Formula  Symmetry  Theory  Cell volume per atom [A^3/atom]
Hg4STe3  P-43m  Stillinger-Weber (force field)  31.4